First-principles data

Al2SbAs (#25), interstitial hydrogen atom by the study of a defect (r2SCAN+rVV10, against HSE06's band edges) -> mid-gap defect formation energy in the most favourable chemical-potential limit 1.25 eV
orthorhombic calcium titanium oxide, interstitial hydrogen atom by the study of a defect (r2SCAN, against HSE06's band edges) -> mid-gap defect formation energy in the most favourable chemical-potential limit 0.21 eV
cubic perovskite strontium titanium oxide, interstitial aluminum atom by the study of a defect (r2SCAN, against HSE06's band edges) -> mid-gap defect formation energy in the most favourable chemical-potential limit -0.55 eV, interstitial formation energy at mid-gap (elemental reference) -1.11 eV
BiInTe3 (#11), interstitial cobalt atom by the study of a defect (r2SCAN+rVV10, against HSE06's band edges) -> mid-gap defect formation energy in the most favourable chemical-potential limit 1.04 eV, interstitial formation energy at mid-gap (elemental reference) 1.02 eV